Simulation summary

r²SCAN shifted to the HSE06 gap predicts that Zn3(AsO4)2 [C2/c] has an onset of direct absorption at 1 per μm of 4.73 eV, a calculated onset above band gap of 0.23 eV, an onset of direct absorption at 10 per μm of 5.54 eV, a direct absorption at 589 nm of 0.00 per μm and an efficiency of an ideal solar cell 0.5 μm thick by direct absorption of 0.0 %.
HSE03 predicts that cubic ZrPtNi4 [#216] (P = 2.5 GPa) has a calculated band gap of 0.00 eV.
r²SCAN+rVV10 with HSE06 band edges predicts that a MoP (10-11) contact to MgSiAs2 (001) (remark: this method failed a lab check: a barrier's change between two metals on one substrate) has an electron barrier of 1.04 eV and a hole barrier of 0.72 eV.
r2SCAN gives tetragonal Ta2W3 [#123] a reflectance (450 nm) of 50 %, a reflectance (550 nm) of 51 %, a reflectance (633 nm) of 57 % and a reflectance (650 nm) of 58 %.